First-principles data

crystal & symmetry & method & isochoric heat capacity (50 K) [J/(mol K)] & isochoric heat capacity (100 K) [J/(mol K)] & isochoric heat capacity (200 K) [J/(mol K)] & isochoric heat capacity (298 K) [J/(mol K)] & isochoric heat capacity (600 K) [J/(mol K)] & isochoric heat capacity (1000 K) [J/(mol K)] \\
\hline
AgFeCr$_{4}$Se$_{8}$ & F$\bar{4}$3m, #216 & r²SCAN & 95 & 217 & 304 & 328 & 343 & 347 \\
ZnS$_{2}$O$_{7}$ (zinc disulfate) & P$\bar{1}$, #2 & r²SCAN & 33 & 73 & 126 & 159 & 211 & 233 \\